First-principles data

With DFT-PBEsol, we obtain for NbAg4 in I4/m a cell volume of 167.4 Å³, a number of formula units Z of 2 and a volume per atom of 16.74 Å³.

With DFT-r2SCAN, we obtain for YSc2Al3N6 in P-3m1 a unit cell volume of 124.0 Å³ and a number of formula units Z of 1.

Calculations on LiVO3 in Cm with PET-OMAD-S (machine-learned potential) yield a volume of the conventional unit cell of 152.4 Å³ and a number of formula units Z of 2.

Calculations on ZnSnClF3 in R3m with r2SCAN+rVV10 yield a unit-cell volume (hexagonal axes) of 394.7 Å³ and a number of atoms in the cell of 18.

With DFT-r2SCAN, we obtain for Zr2TiPtSi4 in Pm a conventional cell volume of 129.0 Å³ and a number of formula units Z of 1.

With DFT-PBE, we obtain for Pb2SeTe in R-3m a unit-cell volume (hexagonal axes) of 391.6 Å³, a number of formula units Z of 3 and a volume per atom of 32.63 Å³.

Calculations on Sr2AuSn in Amm2 with rev-vdW-DF2 (remark: doubtful: it relaxed to a cell whose proportions differ from the given one's by over 8%) yield a volume of the unit cell of 255.5 Å³, a number of atoms in the cell of 8 and a volume per atom of 31.94 Å³.

With DFT-r2SCAN, we obtain for Rb2Ti6O6N3 in P-31m a volume of the unit cell of 210.3 Å³ and a number of atoms in the cell of 17.